r2SCAN meta-GGA predicts that Ba₂MgIrO₆ [Fm3̄m, #225] has an energy above the convex hull of 0.0 meV/atom, a cohesion energy of 5.31 eV per atom, a density ρ of 7.39 g/cm³ and a SOC-corrected formation energy of -2.321 eV per atom.
r2SCAN+rVV10 predicts that SmDyNBrCl₂ [C2/m, #12] (remark: 4f levels left out) has an energy above the convex hull of 0.0 meV/atom and a density ρ of 5.63 g/cm³.
r2SCAN meta-GGA gives Ho3YN4 [Pm-3m] (remark: 4f levels left out) an energy above the convex hull of 2 meV/atom and a density ρ of 9.24 g/cm³.
r2SCAN meta-GGA predicts that ScTaNi2Sn2 [Pmn21] has an energy above the convex hull of 0.0 meV/atom, a cohesion energy of 5.18 eV per atom, a density ρ of 8.84 g/cm³ and a SOC-corrected formation energy of -0.545 eV per atom.
r2SCAN+rVV10 predicts that C₇H₈AgN₃O₄ [P1̄, #2] has an energy above the convex hull of 297 meV/atom, a cohesion energy of 4.72 eV per atom and a density ρ of 2.35 g/cm³.
r2SCAN+rVV10 gives Ca₃Ce₂ThP₆ [C2/m, #12] an energy above the convex hull of 1 meV/atom, a cohesion energy of 5.13 eV per atom, a density ρ of 4.57 g/cm³ and a SOC-corrected formation energy of -1.554 eV per atom.
r2SCAN+rVV10 predicts that TcH₃C₂O₂Cl₂ [P1̄, #2] has an energy above the convex hull of 75 meV/atom, a cohesion energy of 4.55 eV per atom and a density ρ of 2.83 g/cm³.
r2SCAN+rVV10 gives C₁₄H₁₁CdClN₄S [P1̄, #2] an energy above the convex hull of 223 meV/atom, a cohesion energy of 5.02 eV per atom and a density ρ of 1.93 g/cm³.
r2SCAN+rVV10 gives SbCl3 [Pnma] an energy above the convex hull of 0.0 meV/atom, a cohesion energy of 2.78 eV per atom, a density ρ of 3.35 g/cm³ and a SOC-corrected formation energy of -1.091 eV per atom. In experiments on it, the cohesive energy is 2.61 eV per atom (heats of formation), the density is 3.14 g/cm³ (288 to 298 K) and the formation enthalpy is -382.2 kJ/mol (orthorhombic, 298 K).
r2SCAN+U gives Rb₂MnSbF₆ [I4/mmm, #139] an energy above the convex hull of 227 meV/atom, a density ρ of 4.03 g/cm³ and a SOC-corrected formation energy of -2.600 eV per atom.
r2SCAN+rVV10 gives Na3Sr2UTe6 [C2/m] an energy above the convex hull of 16 meV/atom, a cohesion energy of 3.73 eV per atom, a density ρ of 5.15 g/cm³ and a SOC-corrected formation energy of -1.376 eV per atom.
r2SCAN+U predicts that MnAlO₃ [P1̄, #2] has an energy above the convex hull of 45 meV/atom and a density ρ of 4.58 g/cm³.